Simulation summary

Calculations on SrHfF6 (space group Fm-3m, No. 225) (initial symmetry R-3) with DFT (LDA) yield a mean electronic dielectric constant ε∞ of 1.887, a n_avg (long-wavelength limit, mean over directions) of 1.374 and a birefringence Δn (ne − no) of 0.000.
Calculations on La10Bi8O27 (space group P1, No. 1) with DFT-r2SCAN yield a switching energy barrier ΔE (upper limit) of 31.3 meV atom⁻¹, an upper limit on the depth of the polar energy well of 27.3 meV atom⁻¹, an upper limit on the intrinsic ferroelectric switching field Esw of 64.0 MV/cm and an excess energy of the non-polar reference phase over the polar crystal of 27.3 meV atom⁻¹.
With DFT-r2SCAN, we obtain for Ba3GaAlGe2 (space group Imm2, No. 44) an absorption cross section per particle volume (C_abs/V) for a small sphere immersed in water, 400 to 700 nm of 13 μm²/μm³ and an absorption cross section per particle volume (C_abs/V) for a small sphere immersed in water, 700 to 1350 nm of 4.4 μm²/μm³.
With RS-DDH, we obtain for Rb4HfSe4 (space group I-42m) (+0.75% biaxial strain in the (001) plane) a computed band gap Eg of 4.25 eV.